| Formula | Symmetry | System | Theory | ω at 90% κ_ph accumulation [cm^-1] |
|---|---|---|---|---|
| La2P4O13 (lanthanum tetraphosphate) | C2/c | at 300 K | r²SCAN | 151 |